Calculated properties

* Si: DFT-LDA unit cell volume (8 atoms) 158.0 Å³